compound	space group	method	unscreened Drude plasma frequency ħω_p [eV]	lowest bare plasma energy over all polarisations [eV]	lowest plasmon excitation energy [eV]	solar absorptivity of the opaque material [%]	daylight transmittance of a 10 nm film [%]	bandwidth of hyperbolic dispersion [eV]
Y4Ni2Ru	C2/m	DFT-r2SCAN	3.29	2.67	13.17	44	25	0.00